When K2GdScS4 [P2/m, no. 10] is calculated with r2SCAN meta-GGA, the formation energy from the elements is -2.1 eV per atom. When KBiSnI6 [P312, no. 149] is calculated with r2SCAN shifted to the HSE06 gap + SOC, the n(E ⊥ c) at 589 nm is 2.81 and the refractive index along the c axis at 589 nm is 2.69. We ran r2SCAN meta-GGA on Y2Ni5Cu5 [Pmmm, no. 47] and found that its width of the hyperbolic region is 0.00 eV and its ⟨ε_2^inter⟩ (800–2500 nm) is 50. We ran r2SCAN meta-GGA on Ti3NbB4 [Amm2, no. 38] and found that its mean Bader charge on titanium atoms is 1.36 e, its mean Bader charge on niobium atoms is 0.91 e and its mean Bader charge on boron atoms is -1.25 e.